| Compound | Symmetry | Theory | abs. cross section per particle volume (small sphere in water, 400–700 nm) [μm²/μm³] | abs. cross section per particle volume (small sphere in water, 700–1350 nm) [μm²/μm³] |
|---|---|---|---|---|
| Mo2Ti3Zn | Cmmm | DFT (r2SCAN) | 11 | 4.5 |